According to r2SCAN+rVV10, In2SnO5 (space group P-1, triclinic) has a ρ of 7.24 g/cm^3, an energy relative to the most stable decomposition products of 45 meV atom⁻¹ and a cohesive energy of the solid of 4.76 eV atom⁻¹.

According to r²SCAN, Ca3Ag4Si4 (space group Immm) has an interband part of Im ε(ω) at a photon energy of 0.5 eV of 53, an interband part of Im ε(ω) at a photon energy of 0.75 eV of 27, an interband part of Im ε(ω) at a photon energy of 1 eV of 20, an interband part of Im ε(ω) at a photon energy of 1.25 eV of 14, an interband part of Im ε(ω) at a photon energy of 1.5 eV of 11 and an interband part of Im ε(ω) at a photon energy of 2 eV of 8.9.

According to r²SCAN, Ca7Pd3 (space group P63mc) has a σ_abs/V for a small spherical nanoparticle in water at λ = 400–700 nm of 46 μm²/μm³ and a σ_abs/V for a small spherical nanoparticle in water at λ = 700–1350 nm of 5.5 μm²/μm³.

At the r²SCAN level, a Sc_Sr center in Ruddlesden-Popper Sr2TiO4 (space group I4/mmm, tetragonal) (1 of 10 replaced) (remark: doubtful) shows a cell spin magnetic moment of 0.111 μ_B and a maximum spin magnetic moment on a single atom of 0.018 μ_B.

According to HSE, Al3P2As (space group P3m1, trigonal) (+1.5% isotropic strain within the (0001) plane) has a theoretical smallest direct gap of 3.080 eV.

According to r²SCAN, Ti2Pt3Zn (space group C2/m, monoclinic) has an E_f of -0.91 eV atom⁻¹.

According to PET-OMat-S (machine-learned potential), W3N (space group P6322, hexagonal) has a volume per atom of 13.5 Å^3/atom.

According to r²SCAN, Pd5Ag (space group C2/m) has a cell parameter a of 4.838 Å, a b lattice parameter of 8.334 Å, a lattice parameter c of 4.844 Å, a ρ of 11.59 g/cm^3, an avg. NN distance r_NN of 2.764 Å and a β (conventional cell) of 110.1 degrees.

According to r2SCAN+rVV10 with HSE06 band edges, Fm-3m Na2Te(111) on F-43m GaSb(111)A has a VBM of Na2Te relative to GaSb of -1.51 eV and a CBM of Na2Te relative to GaSb of 0.594 eV.

According to HSE06 + SOC, an InxGa1−xP (x = 0.75)/AlAs1−xSbx (x = 0.4375) heterostructure (substrate: GaP0.375Sb0.625(001)) has a CBM of AlAs0.5625Sb0.4375 relative to In0.75Ga0.25P of 0.508 eV, a VBM of In0.75Ga0.25P relative to AlAs0.5625Sb0.4375 of -0.355 eV, a theoretical band gap of In0.75Ga0.25P of 1.401 eV and a theoretical band gap of AlAs0.5625Sb0.4375 of 1.554 eV.

According to r2SCAN shifted to the HSE06 gap, Ce2PoO2 (space group I4/mmm, tetragonal) has a refractive index at 589 nm (E ⊥ c) of 2.68 and a refractive index n_c at 589 nm of 2.59.

According to r2SCAN+U, Cu3B6O12·H2O (space group Fdd2) has a net magnetization of 0.08 μB/atom.